{"compound": "TaIr2Zn", "space_group": "I4/mmm", "method": "r²SCAN", "cell volume V (Z = 2) [Å³]": 118.6, "volume per atom [Å³]": 14.82}